DFT results

| compound | space group | case | functional | result |
|---|---|---|---|---|
| KAl₅S₈ | C2/m | - | HSE06 | calculated least direct gap 3.47 eV; calculated band gap with spin-orbit coupling 3.22 eV |
| Ti₄V₂Al₃N₃ | C2/c | - | r2SCAN | net moment 0.00 μB/atom |
| Pd3Si | Pm-3m | - | PBEsol | lowest optical phonon at the zone centre (negative if imaginary) 70.27 cm⁻¹ |
| Sc₃ZnAl₂ | P4/mmm | under biaxial strain of +1.5% in the (110) plane | LDA | volume 18.3 Å³/atom |